First-principles data

Crystal; Space group; Case; Functional; Remark; Result; measured
GaAl(BO₃)₂; R-3; holes in the valence band; HSE06 with spin–orbit coupling; -; "thermopower at 600 K for a doping level of 1e+18 cm⁻³ 795 μV K⁻¹; thermopower at 600 K for a doping level of 1e+19 cm⁻³ 597 μV K⁻¹; thermopower at 600 K for a doping level of 1e+20 cm⁻³ 400 μV K⁻¹; thermopower at 600 K for a doping level of 1e+21 cm⁻³ 216 μV K⁻¹"; -
Ta₄Ru₅; I4/mmm; -; GGA-PBEsol; -; mean atomic volume 15.3 A^3/atom; -
Nd2MgFeO6; P21/c; -; HSE; 4f levels left out; computed bandgap 1.98 eV; -
BaMn₂BiAs; I4mm; -; r²SCAN; "not the ground state; doubtful: it relaxed to a cell whose proportions differ from the given one's by over 8%"; net spin moment 1.83 μB/atom; -
Cu2NiSiO5; C2/m; at 300 K; r2SCAN+U; -; "phonon frequency below which 50% of the heat is carried 61 cm⁻¹; phonon frequency below which 90% of the heat is carried 162 cm⁻¹"; -
Y4N2SeS2; C2/m; -; HSE; -; computed bandgap 2.27 eV; -
YPt₇Sb₂; I4/mmm; -; r²SCAN; -; heat of formation -0.64 eV/atom; -
Cs₂LiCeF₆; Fm-3m; -; r2SCAN+U; -; "d_NN(Li–F) 2.16 Å; d_NN(Ce–F) 2.30 Å; d_NN(Cs–F) 3.16 Å"; -
KDyS₂; R-3m; -; HSE; 4f levels left out; "computed minimum direct energy gap 3.97 eV; computed energy gap including spin-orbit interaction 3.15 eV"; -
Sn₄S₅Te₃; P3m1; -; HSE06+D3(BJ); doubtful: it includes the strain energy of another functional's geometry; heat of formation -0.35 eV/atom; -
Ti₂CF₂; P-3m1; -; r2SCAN+rVV10; -; "energy cost of exfoliation per unit area (ΔE_exf) 21.8 meV/Å²; exfoliation energy 35 meV atom⁻¹; monolayer density of states at the Fermi level 0.39 per eV per atom; work function of the layer 4.65 eV; single-layer thickness (outermost atoms, center to center) 4.74 Å"; -
P-31m BaSb2O6(10-11) on C2/c Ta2O5(100); -; -; r2SCAN+rVV10 with HSE06 band edges; -; "valence-band offset (BaSb₂O₆ minus Ta₂O₅) -0.639 eV; conduction-band offset (BaSb₂O₆ minus Ta₂O₅) -0.460 eV"; -
TlAg₆F₁₂; R-3; -; HSE; -; "maximum absolute site-projected moment within Ag spheres 0.33 μ_B; maximum absolute site-projected moment within F spheres 0.13 μ_B"; -
La2NbPt3Ge4; P-4m2; -; r²SCAN; -; absolute local spin moment on Nb including SOC 0.15 μ_B; -
CuAlSeS; Cc; -; SevenNet-0 (machine-learned potential); -; heat of formation -0.73 eV/atom; -
Li3Y2AlS6; C2/m; -; HSE; -; computed bandgap 2.84 eV; -
Li₂Ni₉Ga₆Ge₂; R-3m; -; r²SCAN; -; heat of formation -0.35 eV/atom; -
C₂₄H₁₆CuF₆O₄; P-1; -; r2SCAN+rVV10; -; "hole effective density of states (Nv) at room temperature 4.8e+20 cm⁻³; separation of the two highest valence bands in the VBM spin channel 0.20 eV; absolute energy difference between the majority- and minority-spin VBMs 0.11 eV"; -
CaZrV₂O₈; I-4m2; missing O atom (Va_O), Wyckoff site 8i, x = 0.32, y = 0, z = 0.06; r2SCAN with HSE06 band edges; further charges may be stable; emission FWHM at room temperature for hole capture in charge state +1 0.67 eV; -
PdSnAs; P2₁/c; -; r²SCAN; -; "σ_abs/V for a small spherical nanoparticle in water at λ = 400–700 nm 10 μm²/μm³; σ_abs/V for a small spherical nanoparticle in water at λ = 700–1350 nm 4.0 μm²/μm³"; -
CaYIr₄; F-43m; -; r2SCAN+SOC; -; mean atomic volume 17.9 A^3/atom; -
InGa₇Se₅S₃; P3m1; -; PET-MAD-S 1.6+D3(BJ) (machine-learned potential); without LO-TO splitting; highest-frequency Γ mode without LO–TO splitting 331 cm⁻¹; -
BaAg2O2; I41/amd; -; r²SCAN; -; "Ag RMS displacement per axis at 298 K 0.130 Å; Ba RMS displacement per axis at 298 K 0.110 Å; O RMS displacement per axis at 298 K 0.136 Å"; -
SrY2Sn2; P4/mbm; -; r²SCAN; -; "principal component of the electric field gradient at the tin site 17.3 ×10²¹ V/m²; tin electric field gradient (EFG) asymmetry parameter 0.20"; -
six-layer hexagonal barium ruthenate; -; -; DFT-LDA; -; average DOS within approximately ±0.4 eV of the Fermi level 0.667 states/eV per atom; -
NaTlCl₂; R-3m; -; HSE; -; "computed minimum direct energy gap 4.56 eV; computed energy gap including spin-orbit interaction 3.66 eV; computed direct gap E_g,dir with spin-orbit coupling included 4.41 eV"; -
SrFePuN₃; P2₁/m; -; r²SCAN; -; mean atomic volume 16.0 A^3/atom; -
Ba₈IrAu₂; C2/m; -; r2SCAN+rVV10; -; 46 component of the elastic stiffness tensor in Voigt notation 0.8 GPa; -
Pt₃Au; Pm-3m; -; WC; -; "average DOS within approximately ±0.2 eV of the Fermi level 1.046 states/eV per atom; mean carrier speed at the Fermi energy 4.049 10⁵ m/s"; -
aluminum nitride; -; +0.5% uniaxial deformation along [0001]; GGA-PBEsol; -; "minimum optical phonon frequency ω_min at the Γ point (imaginary modes negative) 233.6 cm⁻¹; direction-averaged lattice contribution to the thermal conductivity at room temperature 299.8 W/(m·K); lattice thermal conductivity perpendicular to the c axis at room temperature 311.3 W/(m·K); c-axis lattice thermal conductivity at room temperature 276.8 W/(m·K); directionally averaged lattice thermal conductivity at room temperature without isotope scattering 300.1 W/(m·K)"; "unstrained AlN (P63mc): thermal conductivity 285 W/(m K) (300 K), thermal conductivity 180 W/(m K) (substrate ceramic); unstrained AlN (wurtzite, P63mc): thermal conductivity 2.85 W/(cm K) (300 K, highest measured value)"
Pt₄Pb; I4/m; -; r²SCAN; -; minimum optical phonon frequency ω_min at the Γ point (imaginary modes negative) 68.86 cm⁻¹; -
RaCuScS3; Cmcm; -; r²SCAN; -; "principal component of the electric field gradient at the scandium site 1.02 ×10²¹ V/m²; scandium electric field gradient (EFG) asymmetry parameter 0.37; size of the Sc NMR quadrupolar coupling C_Q 5.41 MHz; highest Sc NQR frequency 1.14 MHz"; -